Simulation summary

* In₀.₁₈₇₅Al₀.₁₈₇₅Ga₀.₆₂₅As/MgS heterojunction (substrate: In₀.₁₈₇₅Al₀.₁₈₇₅Ga₀.₆₂₅As(110)): HSE06 + SOC valence band offset ΔEv (positive if lower in the second layer) 2.51 eV, calculated band gap Eg of the first layer 1.27 eV, calculated band gap Eg of the second layer 4.35 eV
* FrSb2Te4 in P-1: r²SCAN+rVV10 volume 37.6 A^3/atom
* ZnAl₂O₄(100) deposited on NdSe₂(100): r²SCAN+rVV10 with HSE06 band edges (remark: 4f levels left out) valence band offset ΔEv (positive if lower in the substrate) -2.88 eV, conduction band offset ΔEc (positive if lower in the substrate) 2.72 eV
* triclinic C₁₅H₁₇N₃ in P-1: r²SCAN+rVV10 heat of formation -0.01 eV per atom